DFT results

trigonal Tl6HgO4 (space group P-3m1) was studied in r²SCAN+rVV10, where its net moment equals 0.00 μB per formula unit.